Computed values

PET-MAD-S 1.6 (machine-learned potential) predicts that NbP2 [P6/mmm] has an average volume per atom of 14.8 A^3/atom.
r²SCANh gives NaMgAlN2 [P2/m] an average volume per atom of 12.1 A^3/atom.